Task: estimate the LDA result for β-SrCN₂ in R3̄m (-0.8% biaxial strain parallel to (0001)).
Answer: directionally averaged hole effective mass (harmonic mean) 0.767 m0, energy difference ΔE with respect to the unstrained lattice 0.621 meV per atom and average in-plane stress (tensile positive) -0.773 GPa